Compound	Symmetry	Theory	Result
rhombohedral Ag4BiF8	R-3m	DFT-r2SCAN	nearest neighbours (Ag–F) 2.18 Å; nearest neighbours (Bi–F) 2.29 Å
Ti4Fe3Pd	P4/mmm	DFT-r2SCAN	nearest neighbours (Ti–Fe) 2.59 Å; nearest neighbours (Ti–Pd) 2.67 Å